DFT results

NdCuAl intermetallic in P-62m, hexagonal by r²SCAN → Fermi-level DOS projected onto Nd 5d orbitals (per eV per Nd atom) 0.99, Fermi-level DOS projected onto Cu 3d orbitals (per eV per Cu atom) 0.097, Fermi-level DOS projected onto Al 3p orbitals (per eV per Al atom) 0.49
scandium titanium sulfide (Sc6TiS8) in Fm-3m, cubic by r²SCAN → Fermi-level DOS projected onto Sc 3d orbitals (per eV per Sc atom) 0.61, Fermi-level DOS projected onto Ti 3d orbitals (per eV per Ti atom) 1.67, Fermi-level DOS projected onto S 3p orbitals (per eV per S atom) 0.057
ZrAuZn2 intermetallic in Cmcm, orthorhombic by r²SCAN → Fermi-level DOS projected onto Zr 4d orbitals (per eV per Zr atom) 1.18, Fermi-level DOS projected onto Au 5d orbitals (per eV per Au atom) 0.080, Fermi-level DOS projected onto Zn 3d orbitals (per eV per Zn atom) 0.013
nickel aluminum silicide (Ni6AlSi) in P4/mmm, tetragonal by r²SCAN → Fermi-level DOS projected onto Ni 3d orbitals (per eV per Ni atom) 0.80, Fermi-level DOS projected onto Al 3p orbitals (per eV per Al atom) 0.067, Fermi-level DOS projected onto Si 3p orbitals (per eV per Si atom) 0.12
PdAgAu14 intermetallic in Amm2, orthorhombic by r²SCAN → Fermi-level DOS projected onto Pd 4d orbitals (per eV per Pd atom) 0.39, Fermi-level DOS projected onto Ag 4d orbitals (per eV per Ag atom) 0.060, Fermi-level DOS projected onto Au 5d orbitals (per eV per Au atom) 0.11
Yb3P2S8 in P-3m1, trigonal by r2SCAN+rVV10 → Fermi-level DOS projected onto Yb 5d orbitals (per eV per Yb atom) 0.012, Fermi-level DOS projected onto Yb 4f orbitals (per eV per Yb atom) 2.13, Fermi-level DOS projected onto P 3p orbitals (per eV per P atom) 0.003, Fermi-level DOS projected onto S 3p orbitals (per eV per S atom) 0.012
Ba12MgAu6 in Im-3 by r²SCAN → Fermi-level DOS projected onto Ba 5d orbitals (per eV per Ba atom) 1.05, Fermi-level DOS projected onto Au 5d orbitals (per eV per Au atom) 0.035
Y5BSe4 in I4/m, tetragonal by r²SCAN → Fermi-level DOS projected onto Y 4d orbitals (per eV per Y atom) 0.51, Fermi-level DOS projected onto B 2p orbitals (per eV per B atom) 0.14, Fermi-level DOS projected onto Se 4p orbitals (per eV per Se atom) 0.052
La8NiGa2 intermetallic in C2/m, monoclinic by r²SCAN → Fermi-level DOS projected onto La 5d orbitals (per eV per La atom) 0.78, Fermi-level DOS projected onto La 4f orbitals (per eV per La atom) 0.096, Fermi-level DOS projected onto Ni 3d orbitals (per eV per Ni atom) 0.43, Fermi-level DOS projected onto Ga 4s orbitals (per eV per Ga atom) 0.023, Fermi-level DOS projected onto Ga 4p orbitals (per eV per Ga atom) 0.23
MgNbAu2 in P4/mmm by r²SCAN → Fermi-level DOS projected onto Nb 4d orbitals (per eV per Nb atom) 1.62, Fermi-level DOS projected onto Au 5d orbitals (per eV per Au atom) 0.15
TiMnCo intermetallic in Imma, orthorhombic by r²SCAN → Fermi-level DOS projected onto Ti 3d orbitals (per eV per Ti atom) 0.55, Fermi-level DOS projected onto Mn 3d orbitals (per eV per Mn atom) 0.30, Fermi-level DOS projected onto Co 3d orbitals (per eV per Co atom) 0.47
lanthanum tin arsenide (La4SnAs2) in I-42d, tetragonal by r2SCAN+rVV10 → Fermi-level DOS projected onto La 5d orbitals (per eV per La atom) 1.28, Fermi-level DOS projected onto La 4f orbitals (per eV per La atom) 0.11, Fermi-level DOS projected onto Sn 5s orbitals (per eV per Sn atom) 0.008, Fermi-level DOS projected onto Sn 5p orbitals (per eV per Sn atom) 0.17, Fermi-level DOS projected onto As 4s orbitals (per eV per As atom) 0.010, Fermi-level DOS projected onto As 4p orbitals (per eV per As atom) 0.11
Ti9ZnIn2 intermetallic in P4/mmm, tetragonal by r²SCAN → Fermi-level DOS projected onto Ti 3d orbitals (per eV per Ti atom) 0.70, Fermi-level DOS projected onto Zn 3d orbitals (per eV per Zn atom) 0.019, Fermi-level DOS projected onto In 5s orbitals (per eV per In atom) 0.013, Fermi-level DOS projected onto In 5p orbitals (per eV per In atom) 0.17
Y3Ir2PtIn2Sn in Amm2 by r²SCAN → Fermi-level DOS projected onto Sn 5p orbitals (per eV per Sn atom) 0.63
SmCdTl intermetallic in P63/mmc, hexagonal by r²SCAN → Fermi-level DOS projected onto Sm 5d orbitals (per eV per Sm atom) 0.97, Fermi-level DOS projected onto Cd 4d orbitals (per eV per Cd atom) 0.020, Fermi-level DOS projected onto Tl 6s orbitals (per eV per Tl atom) 0.008, Fermi-level DOS projected onto Tl 6p orbitals (per eV per Tl atom) 0.48
barium yttrium nickel sulfide (BaYNiS3) in Cmcm, orthorhombic by r²SCAN → Fermi-level DOS projected onto Ba 5d orbitals (per eV per Ba atom) 0.028, Fermi-level DOS projected onto Y 4d orbitals (per eV per Y atom) 0.082, Fermi-level DOS projected onto Ni 3d orbitals (per eV per Ni atom) 0.93, Fermi-level DOS projected onto S 3p orbitals (per eV per S atom) 0.067